{"compound": "HgZnS2(11-20) surface", "space_group": "R3m", "method": "r2SCAN+rVV10", "surface formation energy [J/m^2]": 0.43}